Cs2NaAcF6 [Fm-3m] / r2SCAN meta-GGA / total moment μ_tot: 0.00 μB per formula unit
TiTaB3 [No. 63] / r2SCAN meta-GGA / total moment μ_tot: 0.00 μB per formula unit